Computed values

## CaEuFeNbO6 (space group F-43m)
r2SCAN+U results
solar absorptance of an opaque sample: 85 %
luminous transmittance T_lum for a 10 nm thin film: 87 %
average imaginary part of the interband relative permittivity (800–2500 nm): 3.7